We ran DFT-r2SCAN on InGe3N5 in Cc and found that its mass per unit volume is 5.71 g/cm³, its ΔE vs. competing phases is 105 meV per atom and its cohesive energy (E_coh) is 4.26 eV/atom.